DFT results

According to r2SCAN+rVV10, Ag2CaSiTe4 [I222] has a unit cell volume (16 atoms) of 469.1 Å³ and a volume per atom of 29.32 Å³.